First-principles data

r2SCAN run on FeCr3O7 in No. 148 (remark: another spin order may be lower) finished: net moment = 1.99 μB/formula unit
PBEsol run on Fe2Pt3Pd3 in No. 99 (remark: another spin order may be lower) finished: net moment per formula unit = 8.53 μB